orthorhombic LaGaO3 by MACE-MPA-0 (machine-learned potential) → unit-cell volume 243.9 Å³, number of formula units Z 4